Simulation summary

- ScZr2Zn6, (10-10) film, about 13 Å thick ({11-20} on the underlying hexagonal axes), with In for the outermost Zn: r²SCAN density of states within about 0.2 eV of the Fermi level 0.732 states/eV per atom